[optB88-vdW] trigonal KAlMo2O8 (potassium aluminum molybdate) (space group #164): unit cell volume = 188.7 Å³, number of atoms in the cell = 12
[PBEsol] trigonal Y3PtCd2 (space group #164): volume of the conventional unit cell (6 atoms) = 138.8 Å³
[PET-OMat-S (machine-learned potential)] tetragonal MnFe2Ni3 (space group #123): unit cell volume = 70.42 Å³, number of formula units Z = 1
[MACE-MPA-0 (machine-learned potential)] Pb3GeO (space group Pm-3m): volume of the unit cell = 126.0 Å³, number of formula units Z = 1
[PET-OMat-S (machine-learned potential)] trigonal PbZnSSe (space group #156): cell volume = 349.2 Å³, number of formula units Z = 3
[r²SCAN+rVV10] rhombohedral CoNi2Cu3Sn6 (space group #148): cell volume (hexagonal axes) = 627.5 Å³, number of formula units Z = 3
[PBE] RuNi (space group P2/m): conventional cell volume (6 atoms) = 74.52 Å³
[mBEEF] tetragonal SrLa (space group #129): unit cell volume = 183.0 Å³, number of atoms in the cell = 4
[PBEsol] orthorhombic Pd4Ni2Sn3 (space group #38): unit cell volume = 284.0 Å³, number of atoms in the cell = 18
[r²SCAN+rVV10] monoclinic Cs2Pu2ZrS6 (space group #12): conventional cell volume (22 atoms) = 674.5 Å³
[r²SCAN] tetragonal Sr2ScAsS2 (space group #139): unit cell volume = 300.4 Å³, number of formula units Z = 2
[LDA] Ni (nickel): unit cell volume = 40.07 Å³, number of atoms in the cell = 4